Calculations on intermetallic Zr3Rh2Ag (P4/mmm) with r2SCAN yield a formation enthalpy of -0.53 eV atom⁻¹.